DFT results

At the DFT (r2SCAN) level, antiperovskite Lu3AlC in Pm-3m shows a proportion of the positive part of the thermal expansion coefficient α at 300 K cancelled by phonons with Grüneisen parameter γ < 0, from the r2SCAN functional of 0.00 % and an α_V/3 at 300 K (r2SCAN, full QHA) of 7.6 10⁻⁶/K.